First-principles data

According to DFT-LDA, TiRh4 (space group I4/mmm, No. 139) has a unit cell volume (10 atoms) of 135.5 Å³ and a volume per atom of 13.55 Å³.
According to GGA-PBE, PtPd2Ni3Si3 (space group Pm, No. 6) has a cell volume of 118.6 Å³, a number of formula units Z of 1 and a volume per atom of 13.18 Å³.
According to r²SCAN, Zn2HfGeO6 (space group P21/c) has a unit-cell volume of 1008 Å³ and a number of atoms in the cell of 80.
According to PBE+U, EuAu4Sb12 (space group Im-3) has a cell volume (Z = 2) of 974.1 Å³ and a volume per atom of 28.65 Å³.
At the vdW-DF-cx level, Li2Co3SbO8 (space group R-3m, No. 166) shows a conventional cell volume (hexagonal axes, Z = 3) of 420.3 Å³ and a volume per atom of 10.01 Å³.
According to GGA-PBEsol, Ga5AlN5As (space group Cm, No. 8) has a unit cell volume (24 atoms) of 311.7 Å³ and a volume per atom of 12.99 Å³.
According to GGA-PBEsol, PuOF (space group P4/nmm, No. 129) has a unit cell volume of 86.25 Å³ and a number of atoms in the cell of 6.
According to GGA-PBE, Sn3P4 (space group P6_3/m, No. 176) has a unit-cell volume of 422.8 Å³ and a number of atoms in the cell of 14.